Simulation summary

With PBEsol, we obtain for orthorhombic SnTiPb2O6 (Pmm2) a cell volume V (10 atoms) of 131.5 Å³.